DFT results

Nb5Ba2O9 in P4/mmm, Ba 3d5/2 / HSE06 / binding energy from the Fermi level 776.54 eV
trigonal Ga3Pu / r2SCAN / electrons per atom (filled shells, Pu 6d) 2.8 / band centre from the Fermi level (filled shells, Pu 6d) -2.91 eV / electrons per atom (filled shells, Pu 5f) 5.3 / band centre from the Fermi level (filled shells, Pu 5f) -0.97 eV / electrons per atom (filled shells, Ga 4s) 1.0 / band centre from the Fermi level (filled shells, Ga 4s) -5.82 eV
V12BeCa3O32 in Cm / HSE06 / density 3.19 g/cm³ / energy above competing phases 36 meV/atom
Tl2SbI5 in C2/m / r2SCAN+rVV10 / nearest neighbours (Sb–I) 3.00 Å / nearest neighbours (Tl–I) 3.44 Å
Mo2H in C2/m / RPA@r2SCAN / formation energy 0.17 eV per atom
CrSnP2O8 in P21/m, 600 K / r2SCAN+U / cubic forces at classical thermal displacements percent of harmonic 18 / four phonon percent of heat carrying phonons scattering 18 / tunnelling percent of conductivity 18
C2H8Cl2N4S2Zn in P-1 / rVV10 / formation energy -0.44 eV per atom
Sn2Ag2Mg2Sr in R-3m / r2SCAN / states at the Fermi level per eV per atom of its element (Sr 4d) 0.40 / states at the Fermi level per eV per atom of its element (Ag 4d) 0.032 / states at the Fermi level per eV per atom of its element (Sn 5s) 0.010 / states at the Fermi level per eV per atom of its element (Sn 5p) 0.34
Mo2ZnBa3O9 in C2 / r2SCAN+U / energy above hull 14 meV/atom / density 6.66 g/cm³
melt-quenched amorphous Si33.6Mg2.5O52.4N11.5 / HSE06 (remark: a learned potential made the glass) / calculated gap with tail states 4.988 eV
MnZnMg2O4 in I-42m / r2SCAN+U / magnetic moment 0.00 μB per atom
IrMgAc2O6 in P21/c / HSE06 / sizes of the largest moments within atomic spheres (Ir) 0.50 μB
LAO in Cmcm, silicon on the aluminum site (Si_Al), 8g site at (0.13, 0.79, 0.25), under growth conditions most favorable to the defect / r2SCAN with HSE06 band edges (remark: further charges may be stable) / formation energy with Fermi level in mid gap -1.25 eV
Mg3HgSe4 in Pmn21, V on Mg's site, site 4b at 0.25 0.33 0.5, in the growth that favours it most / r2SCAN+rVV10 with HSE06 band edges / formation energy with Fermi level at valence band top (charge +3) -0.86 eV / formation energy with Fermi level at valence band top (charge +2) -0.87 eV / formation energy with Fermi level at valence band top (charge +1) -0.49 eV / formation energy with Fermi level at valence band top (charge 0) 1.36 eV / formation energy with Fermi level at valence band top (charge -1) 4.46 eV / formation energy with Fermi level at valence band top (charge -2) 6.56 eV
AuV2O6 in P-1 / r2SCAN+U / distance to the next valence band of its spin 1.48 eV
HfMn2Al5 in I4/mmm / r2SCAN / reflectance (450 nm) 53 % / reflectance (550 nm) 53 % / reflectance (633 nm) 56 % / reflectance (650 nm) 56 %